DFT results

[r2SCAN+rVV10] bilayer with PtTeSe on top of ZrSSe: binding energy between the layers = 14.5 meV/Å², interlayer separation = 3.37 Å, interface dipole Δ = -0.0424 eV
[DFT (r2SCAN)] Nd2O2(CN2) [P-3m1]: mass-specific isochoric heat capacity at 298 K = 0.359 J/g·K